| Formula | Space group | Case | Functional | Remark | Result |
|---|---|---|---|---|---|
| C14 WFe₂ | - | element: Fe | r2SCAN, calibrated | - | δ_IS(⁵⁷Fe) -0.18 mm/s |
| CePaO4 | R-3m | - | r2SCAN meta-GGA | - | average QTAIM atomic volume of Ce 16.8 Å^3; average QTAIM atomic volume of Pa 15.1 Å^3; average QTAIM atomic volume of O 12.8 Å^3 |
| Zr₂AgNi₃In₂ intermetallic | P4̄m2 | uniaxial [001] strain of -1.5% | HSE06 hybrid DFT | - | density of states within about 0.2 eV of the Fermi energy 0.462 states/eV per atom; elastic strain energy 1.007 meV per atom; applied uniaxial stress (σ > 0 for tension) -1.238 GPa |
| Na2Mg5(PO4)4 | P-1 | - | r2SCAN meta-GGA | - | 44 component of the elastic stiffness tensor in Voigt notation 57.4 GPa; 55 component of the elastic stiffness tensor in Voigt notation 64.9 GPa; 66 component of the elastic stiffness tensor in Voigt notation 46.8 GPa; 14 component of the elastic stiffness tensor in Voigt notation 14.6 GPa; 15 component of the elastic stiffness tensor in Voigt notation -17.5 GPa; 16 component of the elastic stiffness tensor in Voigt notation -3.0 GPa |
| Sc₅CoAu₄ intermetallic | P4/mmm | - | r2SCAN meta-GGA | - | formation energy per atom -0.75 eV/atom |
| Mg3Zn3S2Te3Se | Cm | -1% uniaxial strain along [010] | r2SCAN meta-GGA | - | cell volume per atom 26.3 Å³/atom |
| ordered LaIn₀.₈Ga₀.₂ | P4/mmm | - | r2SCAN meta-GGA | - | intraband plasma frequency 3.05 eV; square root of the mean-square Fermi velocity 4.87 ×10⁵ m/s; electrical resistivity times electron MFP 34.1 ×10⁻¹⁶ Ω m²; plasma frequency along the direction where it is lowest 2.77 eV; Drude plasma energy (maximum over directions) 3.18 eV; resistivity scaling figure of merit ρλ for the best axis 30.4 ×10⁻¹⁶ Ω m² |
| potassium iron rhodium chloride (KFeRhCl₆) | P312 | - | r2SCAN+U+rVV10 | - | magnetization M 0.44 Bohr magnetons per atom |
| Sc4NiPt5 | C2/m | - | r2SCAN meta-GGA | - | elastic shear modulus 45.0 GPa; Young's modulus of elasticity 123 GPa; Poisson coefficient 0.36; ρ 11.7 g/cm^3; bulk modulus −V(∂P/∂V) 145 GPa; elastic anisotropy (universal index) 0.73 |
| BaCaAu₃ intermetallic | Cmcm | - | r2SCAN meta-GGA | - | Ba 5p orbital occupancy per atom 6.0; occupied Ba 5p band centre relative to E_F -13.96 eV; Au 5d orbital occupancy per atom 9.8; occupied Au 5d band centre relative to E_F -4.51 eV |
| ZnInGaO4 | R3m | interstitial Au | r2SCAN with HSE06 band edges | further charges may be stable | (+/0) level's depth below the conduction band minimum 0.03 eV |
| Tl₃NpBr₂F₆ | P3̄m1 | - | HSE06 hybrid DFT | - | calculated E_gap 1.10 eV |
| 4H-SiC (0001)/ZrSi₂ interface | - | - | r2SCAN meta-GGA | - | interfacial energy 1.79 J/m2 |
| BaSe₂S | P4̄2₁m | (100) surface plane, 14.1 Å slab | HSE06 hybrid DFT | - | calculated E_gap 1.95 eV |
| Sc4Co3Ni | P4/mmm | - | r2SCAN meta-GGA | - | Ni quadrupolar coupling magnitude 3.46 MHz; highest pure quadrupole resonance frequency of nickel 1.73 MHz |
| Zr₂Mo₄C₃As₃ | C2/c | - | r2SCAN meta-GGA | - | mean atoms-in-molecules (AIM) charge on Zr 1.80 e; mean atoms-in-molecules (AIM) charge on Mo 1.07 e; mean atoms-in-molecules (AIM) charge on C -1.66 e; mean atoms-in-molecules (AIM) charge on As -0.97 e |
| ordered Hg₀.₅Zn₀.₅Se | Pmn2₁ | - | r2SCAN meta-GGA | - | Fröhlich effective mass for holes 0.39 mₑ; Fröhlich effective mass for electrons 0.048 mₑ |
| CsBiSTe | R3m | - | SevenNet-l3i5 (machine-learned potential) | - | bulk modulus B_0 26 GPa |
| AlN (0001)A [P6₃mc] covered by TbHg (111) [Pm3̄m], lattice match 3 | - | - | r2SCAN+rVV10 with HSE06 band edges | this method failed a lab check: a barrier's change between two metals on one substrate; 4f levels left out | φ_Bn 2.90 eV; φ_Bp 2.74 eV |
| C40 WAl₂ | - | - | DFT (PBEsol) | - | cell volume per atom 15.1 Å³/atom |
| LaHfAuAs3 | P21/m | - | r2SCAN meta-GGA | - | unscreened Drude plasma energy 2.69 eV; smallest principal Drude plasma energy ħω_p 2.10 eV; first (lowest) plasmon energy 15.90 eV; solar absorptance of an opaque sample 56 %; VLT (10 nm film) 26 %; energy width ΔE of the hyperbolic window 0.00 eV |
| Zr3TiZn8 | R3m | - | r2SCAN meta-GGA | - | electronic DOS at the Fermi energy 0.43 per eV per atom |
| TiAuZn intermetallic | P6₃/mmc | - | r2SCAN meta-GGA | metallic, and in good metals electrons carry most of the heat | carrier thermal conductivity at 300 K according to the Wiedemann–Franz law 22 W m-1 K-1; bulk/shear modulus ratio 2.68; longitudinal acoustic velocity 4.28 km s⁻¹; transverse wave speed c_T 2.14 km s⁻¹; Debye velocity 2.40 km s⁻¹; Debye temperature 285 K; minimum phonon thermal conductivity 0.76 W m-1 K-1 |
| titanium gold silicide (TiAuSi₂) | P4/mmm | - | r2SCAN meta-GGA | - | formation energy per atom -0.18 eV/atom |
| CsKNH5 | Cm | - | HSE06 hybrid DFT | doubtful | harmonic average of the effective mass of holes over crystal directions 7.022 mₑ |
| sodium gallium selenide (NaGaSe₂) | I4/mcm | - | r2SCAN+rVV10 | - | formation energy per atom -1.00 eV/atom |
| CuAl | P21/m | (001) surface, ending in Al over Cu | r2SCAN meta-GGA | - | work function 4.56 eV |
| cesium lead fluoride (CsPb₂F₅) | I4/mmm | - | WC | - | cell volume per atom 19.0 Å³/atom |
| SbS | P3̄m1 | - | r2SCAN+rVV10 | - | bulk/shear modulus ratio 1.80; longitudinal acoustic velocity 3.45 km s⁻¹; transverse wave speed c_T 1.95 km s⁻¹; Debye velocity 2.17 km s⁻¹; Debye temperature 218 K; minimum phonon thermal conductivity 0.47 W m-1 K-1 |
| C₃₄H₁₈O₂₀Sr₅ | P1̄ | - | r2SCAN+rVV10 | - | 44 component of the elastic stiffness tensor in Voigt notation 10.4 GPa; 55 component of the elastic stiffness tensor in Voigt notation 10.1 GPa; 66 component of the elastic stiffness tensor in Voigt notation 14.2 GPa; 14 component of the elastic stiffness tensor in Voigt notation 2.4 GPa; 15 component of the elastic stiffness tensor in Voigt notation 2.4 GPa; 16 component of the elastic stiffness tensor in Voigt notation 2.7 GPa |
| K₈In₁₁ intermetallic | R3̄c | - | r2SCAN meta-GGA | - | formation energy per atom -0.27 eV/atom |
| PbAs₂Te₄ | R3̄m | - | r2SCAN+rVV10 | - | lowest optical phonon frequency at Γ (imaginary shown as negative) 29.04 cm^-1 |